Computed values

crystal, symmetry, functional, result
C15Bi2O15W3, P-1, vdW-DF3-opt2, conventional cell volume (Z = 2) 1171 Å³
Sn2HfGeO8, "Cmmm, #65", PBEsol, volume of the conventional unit cell 277.0 Å³; number of atoms in the cell 24; volume per atom 11.54 Å³
Pb4C3Ge, "P-43m, #215", r2SCAN, cell volume V 174.0 Å³; number of formula units Z 1
Nb2VTaO10, "Cm, #8", PBEsol, cell volume V (Z = 2) 369.4 Å³; volume per atom 13.19 Å³
Rb2CrF5, Pnma, r²SCAN+U, volume of the unit cell (32 atoms) 516.2 Å³
La6ReO12, R-3, r2SCAN, "conventional cell volume (hexagonal axes, Z = 3) 912.6 Å³; volume per atom 16.01 Å³"
Al2Zr2SiTe, "Cmcm, #63", r²SCAN+rVV10, unit cell volume (Z = 4) 475.2 Å³
CaO2, Cmcm, PBEsol, volume of the unit cell 166.2 Å³; number of atoms in the cell 12
W4HfSe5Te5, "P3m1, #156", r²SCAN+rVV10, unit cell volume 359.5 Å³; number of formula units Z 1
ScCuOTe, "P4/nmm, #129", PBEsol, unit-cell volume 130.3 Å³; number of formula units Z 2
PtMo3Ta4C2N4, "P-6m2, #187", PBEsol, unit cell volume (Z = 1) 156.9 Å³; volume per atom 11.21 Å³
Pt3Co5SiGe3, "P3m1, #156", PBEsol, unit cell volume 151.9 Å³; number of formula units Z 1